DFT results

Calculations on Mn2Fe2CoPd2Ni (space group Fmmm, #69) with BEEF-vdW (remark: doubtful: it includes the strain energy of another functional's geometry) yield an energy of mixing from Fe4CoPd2Ni and Mn4CoPd2Ni in the I4/mmm structure of 67.45 meV/atom.